Computed values

We ran PBEsol+SOC on CrRh₃ (space group Pm3̄m, cubic) (remark: other calculations of this phase find no net moment) and found that its magnetic moment is 1.15 μB/formula unit. When CdHgMg₂S₄ (space group P4̄2m, tetragonal) is calculated with r2SCAN meta-GGA, the total spin moment per formula unit is 0.00 μB.